formula & space group & theory & result & measured \\
\hline
CrPS3Se & C2/m, #12 & r²SCAN+rVV10 & energy above hull 0.0 meV/atom; cohesive energy 3.78 eV/atom; density 3.35 g/cm³ & - \\
Br6Hg3Se2Zr & P-3m1, #164 & r²SCAN+rVV10 & energy above hull 13 meV/atom; cohesive energy 2.79 eV/atom; density 5.81 g/cm³; formation energy with spin-orbit coupling -0.913 eV/atom & Br6Hg3Se2Zr (phase not stated): density = 6.16 g/cm³ (calculated from lattice parameters, X-ray density) \\